First-principles data

| Compound | Space group | Method | Remark | Result |
|---|---|---|---|---|
| Ag-Cu-Au-Sn compound AgCuAu₂Sn₂ | Immm | rev-vdW-DF2 | doubtful: it relaxed to a cell whose proportions differ from the given one's by over 8% | unit cell volume 240.6 Å³; number of atoms in the cell 12 |
| cesium magnesium bromide CsMgBr₃ | R-3m | DFT (PBEsol) | - | cell volume V (hexagonal axes) 1416 Å³; number of atoms in the cell 45 |
| Au1 Ga1 S1 Se1 | C2 | r2SCAN+D3(BJ) | - | volume of the conventional unit cell 391.7 Å³; number of atoms in the cell 16; volume per atom 24.48 Å³ |
| Li4ZrTiO6 | C2 | DFT (r2SCAN) | - | conventional cell volume 229.7 Å³; number of formula units Z 2 |
| Nd6U12Pt23 | P-3 | DFT (r2SCAN) | - | unit cell volume 897.9 Å³; number of atoms in the cell 41 |
| ZrSi2 | Cmcm | DFT (r2SCAN) | - | unit cell volume 201.0 Å³; number of atoms in the cell 12; volume per atom 16.75 Å³ |
| AuCoS2 | R-3m | hybrid DFT (HSE06) | - | conventional cell volume (hexagonal axes, Z = 3) 202.9 Å³ |
| sodium yttrium carbide NaY₂C | P6₃/mmc | DFT (r2SCAN) | - | cell volume (Z = 2) 212.7 Å³ |
| CsYTe2 | R-3m | r2SCAN+rVV10 | - | unit cell volume (hexagonal axes) 466.7 Å³; number of atoms in the cell 12 |
| 3R-CuRhO₂ | - | DFT (PBE) | - | volume of the unit cell (hexagonal axes, Z = 3) 144.5 Å³ |
| CH₂ClF | P2₁ | rev-vdW-DF2 | - | cell volume 133.7 Å³; number of formula units Z 2 |
| HfZrTi2O8 | P1 | DFT (PBEsol) | - | cell volume V 125.8 Å³; number of formula units Z 1 |
| Ta3Ga2 | P4/mbm | PET-MAD-S 1.6 (machine-learned potential) | - | volume of the unit cell 165.1 Å³; number of atoms in the cell 10 |
| Nb1 O6 Rb1 Sr1 Ti1 | Pm | hybrid DFT (HSE06) | - | unit cell volume 256.0 Å³; number of formula units Z 2 |
| γ-AgI | - | RPBE | - | conventional cell volume (Z = 4) 313.4 Å³ |
| copper magnesium aluminum sulfide CuMg₂AlS₄ | I-4 | r2SCAN+D4 | - | cell volume V 323.5 Å³; number of atoms in the cell 16 |